DFT results

| crystal | space group | method | result |
|---|---|---|---|
| InRh₂Ru | Fm3̄m | LDA | conventional cell volume (Z = 4) 237.6 Å³ |
| TiNbFe2 | P4/mmm | r2SCAN | conventional cell volume 56.36 Å³; number of atoms in the cell 4 |
| MnYCsTe₃ | Cmcm | r²SCAN+rVV10 | conventional cell volume 866.6 Å³; number of formula units Z 4; volume per atom 36.11 Å³ |
| CoNi₃O₄ | R3̄m | r2SCAN | conventional cell volume (hexagonal axes) 218.9 Å³; number of atoms in the cell 24 |